Simulation summary

According to r2SCAN, ZrTiRh2Sb2 (space group Pm, No. 6) has a conventional cell volume (24 atoms) of 477.6 Å³. According to r2SCAN, MgNi2Ge (space group P63/mmc, No. 194) has a conventional cell volume of 109.9 Å³ and a number of atoms in the cell of 8. According to PET-MAD-S 1.6 (machine-learned potential), Ta2MoC3 (space group C2/m, No. 12) has a conventional cell volume (24 atoms) of 259.8 Å³. At the HSE06+D3 level, InGa2AlAs4 (space group I-42m, No. 121) shows a conventional cell volume (16 atoms) of 372.3 Å³. At the rVV10 level, Pd2SeS3 (space group Pc, No. 7) shows a conventional cell volume of 247.6 Å³ and a number of formula units Z of 2. According to r2SCAN0, Ba2Si5O12 (space group P213, No. 198) has a conventional cell volume of 862.6 Å³, a number of formula units Z of 4 and a volume per atom of 11.35 Å³. At the r2SCAN level, RuIr3Co2 (space group P-1, No. 2) (remark: not the ground state; doubtful) shows a conventional cell volume (6 atoms) of 79.25 Å³. According to r2SCAN+rVV10, Tl6W2TeO18 (space group P21, No. 4) has a conventional cell volume of 711.2 Å³ and a number of formula units Z of 2.